First-principles data

InThH [Cmcm, no. 63] by r2SCAN meta-GGA -> interband ε2 (3 eV) 12, interband ε2 (5 eV) 7.9
Ca2TlNaF8 [Pmmm, no. 47] by r2SCAN meta-GGA -> energy above hull 26 meV/atom, cohesive energy 4.48 eV/atom, density 4.74 g/cm³, formation energy with spin-orbit coupling -3.276 eV/atom
Zn3PtLa3 [Imm2, no. 44] by r2SCAN meta-GGA -> calculated band gap with spin-orbit coupling 0.00 eV
Pt6MgY [P4/mmm, no. 123] by r2SCAN meta-GGA -> volume 16.2 Å³ per atom